{"compound": "Bi2TiO5", "space_group": "Cmc21", "system": "wavelength: 589", "method": "HSE06 with independent particles, at long wavelengths", "independent-particle refractive index n(λ → ∞) from the HSE06 band structure": 2.15, "Δn(ω→0) (IPA on HSE06 bands)": 0.014}